Calculated properties

Formula	Space group	Theory	Result
C₂₂H₁₈N₄O₄	P-1, no. 2	r2SCAN+rVV10 shifted to the HSE06 gap	calculated onset energy in excess of the band gap Eg 0.44 eV; direct optical absorption onset E_onset at 10 μm⁻¹ 3.02 eV; direct-transition absorption coefficient α(589 nm) 0.00 per μm; ideal PCE at 0.5 μm absorber thickness (direct transitions only) 7.9 %
breyite (CaSiO3)	P-1	DFT (r2SCAN)	F_vib including zero-point energy at 50 K 85 meV/atom; F_vib including zero-point energy at 100 K 84 meV/atom; F_vib including zero-point energy at 200 K 77 meV/atom; F_vib including zero-point energy at 298 K 63 meV/atom; F_vib including zero-point energy at 600 K -11 meV/atom; F_vib including zero-point energy at 1000 K -163 meV/atom
Fr₄HgAs₂	R-3m, no. 166	r2SCAN+rVV10	5d-projected electron count per Hg site in the occupied bands 9.9; occupied Hg 5d band centre relative to the VBM -7.17 eV; 4s-projected electron count per As site in the occupied bands 1.8; occupied As 4s band centre relative to the VBM -9.46 eV; 4p-projected electron count per As site in the occupied bands 4.6; occupied As 4p band centre relative to the VBM -0.92 eV
BiCoRuO6	P312	r2SCAN+U	magnetization 0.23 T; electron spin polarisation at εF 85 %